Computed values

r2SCAN+rVV10 gives Sb$_2$TeSe$_2$ (0001) on ferroelectric orthorhombic HfO$_2$ (100) a W$_{sep}$ of 0.35 J/m², a d$_{min}$ (film–substrate) of 3.20 Å and an interfacial dipole shift of -0.48 eV.
r2SCAN+rVV10 predicts that R-3m B6O(10-11) on P4bm Ba2TiSi2O8(100) has a W$_{sep}$ of 1.64 J/m², a d$_{min}$ (film–substrate) of 1.40 Å and an interfacial dipole shift of 2.29 eV.